Within r²SCAN, tetragonal ordered CdGe$_{0.5}$Si$_{0.5}$P$_2$ (I$\bar{4}$) is found to have an energy above hull (E$_{hull}$) of 0.0 meV atom⁻¹, a cohesive energy of 3.26 eV/atom and a crystallographic density D$_x$ of 4.27 g/cm^3.